DFT results

| Formula | Space group | System | Theory | Remark | Result |
|---|---|---|---|---|---|
| ScMo(BO3)2 | R-3 | temperature: 300 | Boltzmann equation in r²SCAN+U | without scattering by spins | mean lattice thermal conductivity at 300 K by the Boltzmann equation in r2SCAN+U 22.77 W/(m K); lattice thermal conductivity in r2SCAN+U at 300 K in the worst direction 19.1 W/(m K); ratio of the best direction's lattice thermal conductivity to the worst's at 300 K by the Boltzmann equation in r2SCAN+U 1.29 |
| MoPAs | C2/m | - | r2SCAN | - | volume 15.7 Å³ per atom |